Within r²SCAN, Mn3 Pd12 Sn1 in P4/mmm, tetragonal is found to have a net spin moment of 0.92 μ_B/atom.